{"compound": "double perovskite BaLaMn2O6", "method": "r2SCAN+U", "11 component of the elastic stiffness tensor in Voigt notation [GPa]": 289, "12 component of the elastic stiffness tensor in Voigt notation [GPa]": 118, "13 component of the elastic stiffness tensor in Voigt notation [GPa]": 115, "33 component of the elastic stiffness tensor in Voigt notation [GPa]": 295, "44 component of the elastic stiffness tensor in Voigt notation [GPa]": 116, "66 component of the elastic stiffness tensor in Voigt notation [GPa]": 119}
{"compound": "KErTe2 (10-14) surface", "space_group": "R-3m, rhombohedral", "system": "top layer Te, then KEr", "method": "r2SCAN+rVV10", "change in distance of the outermost Te atoms from the slab midplane on relaxation [Å]": 0.07}
{"compound": "K3SbSeS3", "space_group": "R3c, rhombohedral", "system": "300 K", "method": "r2SCAN+rVV10", "third- to second-order force ratio F3/F2 in percent at classical thermal displacements": 23, "four-phonon scattering as a percentage of all scattering of heat-carrying phonons": 27, "100 × κC/(κP + κC)": 40}
{"compound": "tetragonal BaSrTi2O6(110) [perovskite (100)] grown on rhombohedral BiI3(01-12)", "method": "r2SCAN+rVV10", "ideal work of separation [J/m^2]": 0.473, "shortest distance across the interface [Å]": 2.42, "interface dipole Δ [eV]": -0.934}
{"compound": "Ga8SbAs7 (110) surface", "space_group": "F-43m, cubic", "system": "top layer Ga4SbAs3, then Ga4As4, from the bulk band edges", "method": "HSE06", "VBM depth below vacuum [eV]": 5.15}
{"compound": "La3BO3N2", "space_group": "Pnma, orthorhombic", "method": "r2SCAN shifted to the HSE06 gap", "calculated offset of the absorption onset above the band gap [eV]": 1.03, "photon energy at which the direct absorption coefficient reaches 10 μm⁻¹ [eV]": 3.85, "direct absorption coefficient at 589 nm [per μm]": 0.00, "theoretical maximum power conversion efficiency of a 0.5 μm thick solar cell from direct absorption [%]": 3.8}
{"compound": "ScZrRhCu", "space_group": "F-43m, cubic", "method": "HSE06", "calculated bandgap [eV]": 0.00}
{"compound": "LaMn3AlN4", "space_group": "P2/m", "method": "r2SCAN", "magnetization M [μB per atom]": 0.01}
{"compound": "film of Re2P on 4H-SiC(0001)", "method": "r2SCAN with HSE06 band edges", "remark": "this method failed its lab check", "φBn [eV]": 0.03, "φBp [eV]": 3.11}
{"compound": "C13H12Br2N2OZn", "space_group": "P-1, triclinic", "method": "r2SCAN+rVV10", "effective mass mn* for electrons 6° away from the a axis [m_e]": 12, "electron effective mass at 6° from the b axis [m_e]": 28, "electron effective mass at 7° from the normal to the ab plane [m_e]": 34}
{"compound": "Sr2Fe(CN)2", "space_group": "Ibam", "method": "r2SCAN shifted to the HSE06 gap", "calculated offset of the absorption onset above the band gap [eV]": 0.17, "photon energy at which the direct absorption coefficient reaches 10 μm⁻¹ [eV]": 1.74, "direct absorption coefficient at 589 nm [per μm]": 48, "theoretical maximum power conversion efficiency of a 0.5 μm thick solar cell from direct absorption [%]": 26.3}
{"compound": "Cu6ZnO8", "space_group": "Fm-3m, cubic", "method": "r2SCAN", "E_f [eV atom⁻¹]": -0.80}
{"compound": "MnCo2CuN", "space_group": "P4/mmm, tetragonal", "method": "r2SCAN", "average Bader volume per Mn atom [Å3]": 10.2, "average Bader volume per Co atom [Å3]": 10.9, "average Bader volume per Cu atom [Å3]": 13.8, "average Bader volume per N atom [Å3]": 8.2}
{"compound": "Cu2CoBr4", "space_group": "I-42m", "method": "SevenNet-0 (machine-learned potential)", "mean atomic volume [Å³ per atom]": 26.1}
{"compound": "Ba2SrSb2", "space_group": "P-3m1, trigonal", "method": "r2SCAN", "orientationally averaged effective hole mass (harmonic average) [m_e]": 0.327}
{"compound": "melt-quenched amorphous silicon aluminum boron oxynitride (Si0.65Al0.21B0.14O0.678N0.765)", "method": "r2SCAN with HSE06's shift", "remark": "a learned potential made the glass", "calculated optical band gap Eg from the Tauc plot [eV]": 5.196, "refractive index at 633 nm": 1.796}